We ran r²SCAN+U on TaMnO3F (P-1, triclinic) and found that its average manganese spin moment with its induced spin polarisation included is 5 μB. When La2Pd4As3P (P-4m2) is calculated with r2SCAN, the La 5d contribution to N(EF) in states per eV per La atom is 0.26, the La 4f contribution to N(EF) in states per eV per La atom is 0.079, the Pd 4d contribution to N(EF) in states per eV per Pd atom is 0.23, the As 4s contribution to N(EF) in states per eV per As atom is 0.022, the As 4p contribution to N(EF) in states per eV per As atom is 0.31 and the P 3p contribution to N(EF) in states per eV per P atom is 0.21.